SrCrTi(PO<sub>4</sub>)<sub>3</sub> (space group R3c) by r2SCAN+U shifted to the HSE06 gap => photon energy at which the direct absorption coefficient reaches 1 μm⁻¹ 3.96 eV, calculated onset energy in excess of the band gap E<sub>g</sub> 0.05 eV, photon energy at which the direct absorption coefficient reaches 10 μm⁻¹ 4.90 eV, coefficient of direct absorption for 589 nm light 0.00 per μm, η<sub>max</sub> of an ideal 0.5 μm thick solar cell (direct transitions only) 0.0 %
C<sub>14</sub>H<sub>20</sub>O<sub>2</sub> (space group P2<sub>1</sub>/c) by r2SCAN+rVV10 shifted to the HSE06 gap => photon energy at which the direct absorption coefficient reaches 1 μm⁻¹ 3.97 eV, calculated onset energy in excess of the band gap E<sub>g</sub> 1.00 eV, photon energy at which the direct absorption coefficient reaches 10 μm⁻¹ 4.37 eV, coefficient of direct absorption for 589 nm light 0.00 per μm, η<sub>max</sub> of an ideal 0.5 μm thick solar cell (direct transitions only) 0.8 %
Na<sub>4</sub>P<sub>2</sub>Se<sub>6</sub> (space group Cmce) by r2SCAN+rVV10 shifted to the HSE06 gap => photon energy at which the direct absorption coefficient reaches 1 μm⁻¹ 3.11 eV, calculated onset energy in excess of the band gap E<sub>g</sub> 0.20 eV, photon energy at which the direct absorption coefficient reaches 10 μm⁻¹ 3.47 eV, coefficient of direct absorption for 589 nm light 0.00 per μm, η<sub>max</sub> of an ideal 0.5 μm thick solar cell (direct transitions only) 3.5 %
Fr<sub>4</sub>TiSe<sub>4</sub> (space group I-42m) by r2SCAN+rVV10 shifted to the HSE06 gap => photon energy at which the direct absorption coefficient reaches 1 μm⁻¹ 3.09 eV, calculated onset energy in excess of the band gap E<sub>g</sub> 0.01 eV, photon energy at which the direct absorption coefficient reaches 10 μm⁻¹ 3.32 eV, coefficient of direct absorption for 589 nm light 0.00 per μm, η<sub>max</sub> of an ideal 0.5 μm thick solar cell (direct transitions only) 3.5 %
RbAgSO<sub>4</sub> (space group P31c) by r2SCAN shifted to the HSE06 gap => photon energy at which the direct absorption coefficient reaches 1 μm⁻¹ 5.41 eV, calculated onset energy in excess of the band gap E<sub>g</sub> 0.86 eV, photon energy at which the direct absorption coefficient reaches 10 μm⁻¹ 6.49 eV, coefficient of direct absorption for 589 nm light 0.00 per μm, η<sub>max</sub> of an ideal 0.5 μm thick solar cell (direct transitions only) 0.0 %
C<sub>12</sub>H<sub>12</sub>CdN<sub>4</sub>O<sub>5</sub>S (space group P-1) by r2SCAN+rVV10 shifted to the HSE06 gap => photon energy at which the direct absorption coefficient reaches 1 μm⁻¹ 3.97 eV, calculated onset energy in excess of the band gap E<sub>g</sub> 0.16 eV, photon energy at which the direct absorption coefficient reaches 10 μm⁻¹ 4.20 eV, coefficient of direct absorption for 589 nm light 0.00 per μm, η<sub>max</sub> of an ideal 0.5 μm thick solar cell (direct transitions only) 0.1 %
C<sub>18</sub>H<sub>8</sub>Cl<sub>4</sub>O<sub>2</sub> (space group C2/c) by r2SCAN+rVV10 shifted to the HSE06 gap => photon energy at which the direct absorption coefficient reaches 1 μm⁻¹ 4.00 eV, calculated onset energy in excess of the band gap E<sub>g</sub> 0.29 eV, photon energy at which the direct absorption coefficient reaches 10 μm⁻¹ 4.55 eV, coefficient of direct absorption for 589 nm light 0.00 per μm, η<sub>max</sub> of an ideal 0.5 μm thick solar cell (direct transitions only) 0.0 %
CaMnTeO6 (space group P312) by r2SCAN+U shifted to the HSE06 gap => photon energy at which the direct absorption coefficient reaches 1 μm⁻¹ 4.37 eV, calculated onset energy in excess of the band gap E<sub>g</sub> 0.14 eV, photon energy at which the direct absorption coefficient reaches 10 μm⁻¹ 4.49 eV, coefficient of direct absorption for 589 nm light 0.00 per μm, η<sub>max</sub> of an ideal 0.5 μm thick solar cell (direct transitions only) 0.0 %
C<sub>22</sub>H<sub>36</sub>N<sub>4</sub>O<sub>12</sub> (space group P-1) by r2SCAN+rVV10 shifted to the HSE06 gap => photon energy at which the direct absorption coefficient reaches 1 μm⁻¹ 4.60 eV, calculated onset energy in excess of the band gap E<sub>g</sub> 0.36 eV, photon energy at which the direct absorption coefficient reaches 10 μm⁻¹ 5.23 eV, coefficient of direct absorption for 589 nm light 0.00 per μm, η<sub>max</sub> of an ideal 0.5 μm thick solar cell (direct transitions only) 0.0 %
Yb<sub>2</sub>TeO<sub>6</sub> (space group P321) by r2SCAN shifted to the HSE06 gap => photon energy at which the direct absorption coefficient reaches 1 μm⁻¹ 4.66 eV, calculated onset energy in excess of the band gap E<sub>g</sub> 0.07 eV, photon energy at which the direct absorption coefficient reaches 10 μm⁻¹ 4.69 eV, coefficient of direct absorption for 589 nm light 0.00 per μm, η<sub>max</sub> of an ideal 0.5 μm thick solar cell (direct transitions only) 0.0 %
BaSrGdNbO<sub>6</sub> (space group P-1) by r2SCAN shifted to the HSE06 gap => photon energy at which the direct absorption coefficient reaches 1 μm⁻¹ 4.76 eV, calculated onset energy in excess of the band gap E<sub>g</sub> 0.14 eV, photon energy at which the direct absorption coefficient reaches 10 μm⁻¹ 5.29 eV, coefficient of direct absorption for 589 nm light 0.00 per μm, η<sub>max</sub> of an ideal 0.5 μm thick solar cell (direct transitions only) 0.0 %
La(CN<sub>2</sub>)F (space group P2<sub>1</sub>/m) by r2SCAN shifted to the HSE06 gap => photon energy at which the direct absorption coefficient reaches 1 μm⁻¹ 4.49 eV, calculated onset energy in excess of the band gap E<sub>g</sub> 0.30 eV, photon energy at which the direct absorption coefficient reaches 10 μm⁻¹ 4.90 eV, coefficient of direct absorption for 589 nm light 0.00 per μm, η<sub>max</sub> of an ideal 0.5 μm thick solar cell (direct transitions only) 0.0 %